DFT results

Cs2VBr2Cl4 in I4/mmm, no. 139
functional: r2SCAN with spin–orbit coupling
orbital moments (spins along b, V): -0.012 μB
orbital moments (spins along b, Br): 0.002 μB
orbital moments (spins along c, V): -0.049 μB
orbital moments (spins along c, Br): 0.005 μB

Ta4Pd3Pt in Fmm2
functional: MACE-MPA-0 (machine-learned potential)
shear modulus (Hill average): 43.26 GPa
Young's modulus (Hill average): 121.4 GPa
Poisson's ratio (Hill average): 0.404
longitudinal speed of sound in a polycrystal: 4.119 km/s
transverse speed of sound in a polycrystal: 1.655 km/s
elastic Debye temperature: 220.2 K

(001)-oriented BaTi2O5 surface in C2/m, no. 12, outermost layer half a plane of Ba, subsurface O, from the bulk band edges
functional: DFT (r2SCAN)
surface ionization energy: 4.48 eV

Li3Lu(BO3)2 in P21/c
functional: DFT (r2SCAN)
field gradient Vzz (Lu): -16.1 ×10²¹ V/m²
field gradient's asymmetry (Lu): 0.64
quadrupole coupling size (Lu): 1356 MHz
highest NQR line (Lu): 278 MHz
field gradient Vzz (B): 2.76 ×10²¹ V/m²
field gradient's asymmetry (B): 0.03